{"formula": "a-Fe-B-Co (14 at.% B and 5 at.% Co, balance Fe)", "xc": "r²SCAN", "remark": "a learned potential made the glass", "vibrational entropy S_vib at 300 K [k_B per atom]": 3.14, "vibrational zero-point energy [meV/atom]": 45.6}
{"formula": "melt-quenched amorphous Hf27.9Al7.4O60.1N4.5", "xc": "r2SCAN+rVV10", "remark": "a learned potential made the glass", "vibrational entropy S_vib at 300 K [k_B per atom]": 2.31, "vibrational zero-point energy [meV/atom]": 71.7}
{"formula": "amorphous Co45B22Fe18Sc15", "xc": "r²SCAN", "remark": "a learned potential made the glass", "vibrational entropy S_vib at 300 K [k_B per atom]": 3.02, "vibrational zero-point energy [meV/atom]": 49.1}
{"formula": "melt-quenched amorphous aluminum hafnium tantalum oxide (Al0.6Hf0.31Ta0.09O1.745)", "xc": "r2SCAN+rVV10", "remark": "a learned potential made the glass", "vibrational entropy S_vib at 300 K [k_B per atom]": 1.96, "vibrational zero-point energy [meV/atom]": 81.0}
{"formula": "amorphous Co58Si18B16Zr8", "xc": "r²SCAN", "remark": "a learned potential made the glass", "vibrational entropy S_vib at 300 K [k_B per atom]": 2.95, "vibrational zero-point energy [meV/atom]": 50.0}
{"formula": "melt-quenched amorphous S-As (39 at.% As, balance S)", "xc": "r2SCAN+rVV10", "remark": "a learned potential made the glass", "vibrational entropy S_vib at 300 K [k_B per atom]": 4.11, "vibrational zero-point energy [meV/atom]": 37.4}
{"formula": "melt-quenched amorphous Si23.6Al6.1B5.7Sr5.3O38N21.4", "xc": "r2SCAN+rVV10", "remark": "a learned potential made the glass", "vibrational entropy S_vib at 300 K [k_B per atom]": 1.65, "vibrational zero-point energy [meV/atom]": 103}
{"formula": "a-Fe-B-Hf (20 at.% B and 13 at.% Hf, balance Fe)", "xc": "r²SCAN", "remark": "a learned potential made the glass", "vibrational entropy S_vib at 300 K [k_B per atom]": 3.21, "vibrational zero-point energy [meV/atom]": 46.8}
{"formula": "amorphous In61Zn28Sn11 oxide", "xc": "r2SCAN+rVV10", "remark": "a learned potential made the glass", "vibrational entropy S_vib at 300 K [k_B per atom]": 2.72, "vibrational zero-point energy [meV/atom]": 59.9}
{"formula": "melt-quenched amorphous Se-Ge (14 at.% Ge, balance Se)", "xc": "r2SCAN+rVV10", "remark": "a learned potential made the glass", "vibrational entropy S_vib at 300 K [k_B per atom]": 5.14, "vibrational zero-point energy [meV/atom]": 26.3}
{"formula": "melt-quenched amorphous In16.1O58.1Ga16.1Zn9.7", "xc": "r2SCAN+rVV10", "remark": "a learned potential made the glass", "vibrational entropy S_vib at 300 K [k_B per atom]": 2.60, "vibrational zero-point energy [meV/atom]": 63.7}
{"formula": "amorphous Si69Al20Zr11 oxide", "xc": "r2SCAN+rVV10", "remark": "a learned potential made the glass", "vibrational entropy S_vib at 300 K [k_B per atom]": 1.79, "vibrational zero-point energy [meV/atom]": 97.9}
{"formula": "amorphous Ge25Se46S29", "xc": "r2SCAN+rVV10", "remark": "a learned potential made the glass", "vibrational entropy S_vib at 300 K [k_B per atom]": 4.43, "vibrational zero-point energy [meV/atom]": 33.9}
{"formula": "a-Co-P-Mo (21 at.% P and 8 at.% Mo, balance Co)", "xc": "r²SCAN", "remark": "a learned potential made the glass", "vibrational entropy S_vib at 300 K [k_B per atom]": 3.37, "vibrational zero-point energy [meV/atom]": 40.8}
{"formula": "melt-quenched amorphous aluminum hafnium yttrium zirconium oxide (Al0.29Hf0.28Y0.22Zr0.21O1.745)", "xc": "r2SCAN+rVV10", "remark": "a learned potential made the glass", "vibrational entropy S_vib at 300 K [k_B per atom]": 2.21, "vibrational zero-point energy [meV/atom]": 72.0}
{"formula": "melt-quenched amorphous aluminum zirconium oxide (Al0.53Zr0.47O1.735)", "xc": "r2SCAN+rVV10", "remark": "a learned potential made the glass", "vibrational entropy S_vib at 300 K [k_B per atom]": 1.88, "vibrational zero-point energy [meV/atom]": 79.5}
{"formula": "melt-quenched amorphous Zr13.5La12.3Mg9.5Hf4.4O53N7.2", "xc": "r2SCAN+rVV10", "remark": "a learned potential made the glass", "vibrational entropy S_vib at 300 K [k_B per atom]": 2.54, "vibrational zero-point energy [meV/atom]": 62.6}
{"formula": "melt-quenched amorphous hafnium tungsten germanium titanium oxide (Hf0.53W0.28Ge0.12Ti0.07O2.28)", "xc": "r2SCAN+rVV10", "remark": "a learned potential made the glass; the cells have voids", "vibrational entropy S_vib at 300 K [k_B per atom]": 2.44, "vibrational zero-point energy [meV/atom]": 72.3}
{"formula": "melt-quenched amorphous Si28.7Al10.1O38.6N22.6", "xc": "r2SCAN+rVV10", "remark": "a learned potential made the glass", "vibrational entropy S_vib at 300 K [k_B per atom]": 1.44, "vibrational zero-point energy [meV/atom]": 104}
{"formula": "amorphous Si37As33Se30", "xc": "r2SCAN+rVV10", "remark": "a learned potential made the glass", "vibrational entropy S_vib at 300 K [k_B per atom]": 3.82, "vibrational zero-point energy [meV/atom]": 40.5}
{"formula": "melt-quenched amorphous silicon sodium oxide (Si0.75Na0.25O1.625)", "xc": "r2SCAN+rVV10", "remark": "a learned potential made the glass", "vibrational entropy S_vib at 300 K [k_B per atom]": 1.96, "vibrational zero-point energy [meV/atom]": 95.9}
{"formula": "melt-quenched amorphous Ge-Te-Se (32 at.% Te and 29 at.% Se, balance Ge)", "xc": "r2SCAN+rVV10", "remark": "a learned potential made the glass", "vibrational entropy S_vib at 300 K [k_B per atom]": 5.18, "vibrational zero-point energy [meV/atom]": 24.2}
{"formula": "amorphous In41Sn36Al23 oxide", "xc": "r2SCAN+rVV10", "remark": "a learned potential made the glass", "vibrational entropy S_vib at 300 K [k_B per atom]": 2.33, "vibrational zero-point energy [meV/atom]": 70.2}
{"formula": "amorphous Si64Sr29Al7 oxide", "xc": "r2SCAN+rVV10", "remark": "a learned potential made the glass", "vibrational entropy S_vib at 300 K [k_B per atom]": 2.09, "vibrational zero-point energy [meV/atom]": 90.8}